rhombohedral BaIrNiCu (R3m, No. 160) was studied in HISS, where its second-order elastic constant C13 equals 23.71 GPa, its second-order elastic constant C33 equals 134.0 GPa, its second-order elastic constant C44 equals 7.95 GPa and its VRH Poisson's ratio equals 0.341.